DFT results

HfMnAl [Imma] / r2SCAN meta-GGA (remark: With all its spins parallel, the crystal lies 8.7 meV per spin above this order in r2SCAN, which is far less than in the model. So its spins don't follow the model, and none of these values can be relied on) / mean spins within spheres (Mn) 3.24 μB